Simulation summary

* B6Ni20Ti3 (Fm-3m, cubic): r²SCAN isochoric heat capacity (50 K) 75 J/(mol K), isochoric heat capacity (100 K) 287 J/(mol K), isochoric heat capacity (200 K) 519 J/(mol K), isochoric heat capacity (298 K) 612 J/(mol K), isochoric heat capacity (600 K) 690 J/(mol K), isochoric heat capacity (1000 K) 710 J/(mol K)
* AlCa2Ga3Pd4 (P-4m2, tetragonal): r²SCAN energy above hull 25 meV/atom, cohesive energy 4.05 eV/atom, states at Fermi level 0.49 per eV per atom, unenhanced Sommerfeld coefficient 11.7 mJ/(mol K²), density 6.62 g/cm³
* Cr2IrRh9 (P4/mmm, tetragonal): r²SCAN energy above hull 11 meV/atom, cohesive energy 5.36 eV/atom, states at Fermi level 0.93 per eV per atom, unenhanced Sommerfeld coefficient 26.3 mJ/(mol K²), density 12.38 g/cm³, formation energy with spin-orbit coupling -0.105 eV/atom
* Ag2AuSc (I-4m2, tetragonal): r²SCAN energy above hull 73 meV/atom, cohesive energy 3.69 eV/atom, states at Fermi level 0.44 per eV per atom, unenhanced Sommerfeld coefficient 4.16 mJ/(mol K²), density 10.55 g/cm³, formation energy with spin-orbit coupling -0.400 eV/atom